r2SCAN meta-GGA predicts that copper zirconium sulfide (CuZr4S8) (F-43m) has an ε2^inter(3 eV) of 6.7 and an ε2^inter(5 eV) of 7.3.
r2SCAN meta-GGA predicts that intermetallic Ca3Pd2Ag (Cmmm) has an ε2^inter(3 eV) of 4.4 and an ε2^inter(5 eV) of 3.7.
r2SCAN meta-GGA gives intermetallic Y4NiAg3 (P4/mmm) an ε2^inter(3 eV) of 6.0 and an ε2^inter(5 eV) of 6.7.
r²SCAN+rVV10 gives strontium yttrium magnesium sulfide (Sr3Y3MgS8) (R-3m) an ε2^inter(3 eV) of 0.25 and an ε2^inter(5 eV) of 4.6.